DFT results

With DFT (r2SCAN), we obtain for ordered Sr0.5Ca0.5TcO4 (I-4) a basal-plane hole effective mass of 5.0 m₀.
Calculations on C10H20MgO12 (P-1) with r2SCAN+rVV10 yield an effective mass of holes at 10° to the a-axis of 2.9 m₀ and a hole effective mass at 17° from the normal to the ac plane of 7.3 m₀.
Calculations on zinc monoxide (I4/m) with DFT (r2SCAN) yield a basal-plane hole effective mass of 5.3 m₀ and a m*h,∥c of 0.71 m₀. When ZnO (wurtzite, P63mc) is measured, the hole mass is 0.59 m_e (in the basal plane, A valence band) and the hole mass is 0.59 m_e (along c, A valence band).
Calculations on Y4BaSi3O13 (P63) with DFT (r2SCAN) yield a m*h,∥c of 2.1 m₀.